With r2SCAN+U, we obtain for Y2MnO4(AsO4) [I-4m2, no. 119] (600 K) a frequency below which heat is carried (50%) of 76 cm-1 and a frequency below which heat is carried (90%) of 199 cm-1.

Calculations on La2Mg16Ag [R3m, no. 160] with DFT-r2SCAN yield a shear modulus of 27.5 GPa, a Young's modulus of 67.4 GPa, a Poisson ratio of 0.23, a density of 2.79 g/cm³, a hydrostatic bulk modulus of 41.2 GPa and a universal anisotropy index of 0.12.

Calculations on Sc2MgRh [P4/mmm, no. 123] with DFT-r2SCAN yield an interband ε2 (0.5 eV) of 84, an interband ε2 (0.75 eV) of 41, an interband ε2 (1 eV) of 23, an interband ε2 (1.25 eV) of 18, an interband ε2 (1.5 eV) of 14 and an interband ε2 (2 eV) of 14.

With DFT-r2SCAN, we obtain for MgFePd6 [P4/mmm] (+1% biaxial strain in the (001) plane) a density of states within about 0.2 eV of the Fermi level of 0.746 states/eV per atom, a spin polarisation near the Fermi level of -27.09 % and a largest spin moment on one atom of 3.456 μB.

With DFT-r2SCAN, we obtain for the 119Sn Mössbauer spectrum of Pd3InSn2 [Cmcm, no. 63] an isomer shift against CaSnO3 or SnO2 (Sn) of 1.98 mm/s, a quadrupole splitting (Sn) of -0.63 mm/s, a field gradient Vzz (Sn) of 7.38 ×10²¹ V/m² and a field gradient's asymmetry (Sn) of 0.43.

Calculations on Ca6PdSi2 [P-62m, no. 189] with DFT-r2SCAN yield a mean Bader basin volume (Ca) of 16.6 Å³, a mean Bader basin volume (Pd) of 51.0 Å³ and a mean Bader basin volume (Si) of 48.7 Å³.

With MS-PBEl, we obtain for magnetite (Fe3O4) (+4.5% [110]/[001] shear strain) a largest spin moment on one atom of 3.765 μB. Measurements on unstrained Fe3O4 (Fd-3m) find an ordered moment of 3.6 μB (single crystal, for Fe, 298 K, B (octahedral) site, possibly 1.2% Ti, room temperature uncertain).

With DFT-r2SCAN, we obtain for Sc12Mg3Hf [P4/mmm, no. 123] a magnetic moment of 0.00 μB per atom.

With r2SCAN+rVV10, we obtain for alpha-(UO2)2(C2O4)(OH)2·2H2O (remark: without LO-TO splitting) a highest zone-center phonon of 3537 cm⁻¹.

With DFT (LDA), we obtain for MnCuZn6 [P4/mmm] a magnetic moment of 0.36 μB per atom.

Calculations on Hf6PtAl2 [P-62m, no. 189] with PBEsol + SOC yield a plasma energy of 3.7 eV, a root mean square Fermi speed of 0.33 ×10⁶ m/s, a coupling weighted logarithmic mean phonon energy of 7.3 meV, a coupling weighted root mean square phonon energy of 11 meV, a lambda times mean square phonon energy of 120 meV² and a phonon energy below which half of lambda lies of 6.9 meV.

With DFT-r2SCAN, we obtain for MnRh2Te2Se2 [C2/m, no. 12] (300 K) (remark: metallic, and in good metals electrons carry most of the heat; the lattice part leaves out scattering by electrons, so may be too high) a lattice thermal conductivity of 3.2 W/(m K), an isotopically pure lattice thermal conductivity of 3.2 W/(m K), a lattice thermal conductivity in 100 nm grains of 2.5 W/(m K), a lattice thermal diffusivity of 1.8 mm²/s, an isochoric heat capacity of 1.83 MJ/(m³ K) and a heat capacity weighted anharmonic linewidth percent of frequency of 1.8.

Calculations on BiScSe3 [R3m] (temperature: 300) with r2SCAN+rVV10 yield a lattice thermal conductivity in its best direction at 300 K by the Boltzmann equation in r2SCAN of 4.14 W/(m K), a mean lattice thermal conductivity with one isotope of each element at 300 K by the Boltzmann equation in r2SCAN of 3.19 W/(m K), a share of the heat-carrying phonons' scattering that is by four-phonon collisions at 300 K by the Boltzmann equation in r2SCAN of 5.6 %, a free path beyond which half of the heat is carried at 300 K by the Boltzmann equation in r2SCAN of 41.6 nm, a lattice thermal conductivity along a at 300 K by the Boltzmann equation in r2SCAN of 4.14 W/(m K) and a lattice thermal conductivity along b at 300 K by the Boltzmann equation in r2SCAN of 4.14 W/(m K).

Calculations on ordered Cd0.8Hg0.2Te [R3m, no. 160] (+4.5% [11-20]/[0001] shear strain) with DFT-r2SCAN yield an energy relative to the unstrained cell of 2.711 meV/atom and a shear stress of 0.547 GPa.

With DFT-r2SCAN, we obtain for MgInGaSn [F-43m, no. 216] a volume of 23.3 Å³ per atom.

Calculations on P21/m HfTe3(001) on R-3c AlF3(11-20) with r2SCAN+rVV10 yield a shortest distance across of 3.42 Å and an interface dipole of -0.28 eV.